DFT results

At the r2SCAN+rVV10 level, a-Ge₃₁As₂₈Se₄₁ (at.%) (remark: a learned potential made the glass) shows an optical relative permittivity ε_opt of 9.71 and a total static dielectric constant of 14.0.